DFT results

Task: estimate the r2SCAN meta-GGA result for interstitial H in amorphous GeO2 (mean over sites, Fermi level at the valence band's top, against H2 molecules) (remark: the same calculation in HSE06 failed its lab check; a learned potential made the glass).
Answer: E_form for charge state +1 -2.67 eV, E_form for charge state 0 0.64 eV and E_form for charge state -1 3.65 eV

Q: What does HSE06 hybrid DFT give for a Schottky pair in RbCl (rock-salt)?
A: The formation energy for well-separated, fully charged defects is 2.02 eV.

Task: estimate the HSE06 hybrid DFT result for a nitrogen interstitial defect in LaAlO₃ glass (site mean, εF = ε_VBM, chemical potential taken from the total energy of the N₂ molecule) (remark: this method failed its lab check; a learned potential made the glass).
Answer: E_form for charge state +1 0.93 eV, E_form for charge state 0 3.15 eV, E_form for charge state -1 5.83 eV, E_form for charge state -2 9.28 eV and E_form for charge state -3 12.11 eV

Task: estimate the r2SCAN meta-GGA result for Fe on Si's site in amorphous HfSiO4 (mean over sites, Fermi level at the valence band's top, against bcc Fe and Si) (remark: the same calculation in HSE06 failed its lab check; a learned potential made the glass).
Answer: E_form for charge state +1 5.22 eV, E_form for charge state 0 5.60 eV, E_form for charge state -1 6.90 eV, E_form for charge state -2 10.39 eV and E_form for charge state -3 15.00 eV

Q: What does r2SCAN meta-GGA give for bismuth incorporated on the tantalum site in Ta₂O₅ glass (site-averaged, EF at the VBM, relative to rhombohedral Bi and bcc Ta) (remark: the same calculation in HSE06 failed its lab check; a learned potential made the glass)?
A: The E_form for charge state +1 is 7.48 eV, the E_form for charge state 0 is 8.26 eV, the E_form for charge state -1 is 9.59 eV, the E_form for charge state -2 is 10.26 eV and the E_form for charge state -3 is 14.24 eV.

Q: What does HSE06 hybrid DFT give for N on O's site in amorphous Al2O3 (mean over sites, Fermi level at the valence band's top, against N2 molecules and O2 molecules) (remark: this method failed its lab check; a learned potential made the glass)?
A: The E_form for charge state +1 is 3.81 eV, the E_form for charge state 0 is 5.35 eV and the E_form for charge state -1 is 7.74 eV.

Q: What does r2SCAN meta-GGA give for gold incorporated on the lanthanum site in La₂O₃ glass (Δμ_Au = 0 (fcc), Δμ_La = 0 (dhcp), EF − E_VBM = 0, site average) (remark: the same calculation in HSE06 failed its lab check; a learned potential made the glass)?
A: The E_form for charge state +1 is 7.93 eV, the E_form for charge state 0 is 8.08 eV, the E_form for charge state -1 is 9.50 eV and the E_form for charge state -2 is 10.10 eV.

Task: estimate the RPA+ on HSE06's orbitals result for a Frenkel pair of Cl in SrCl2 (fluorite-type).
Answer: formation energy for well-separated, fully charged defects 2.11 eV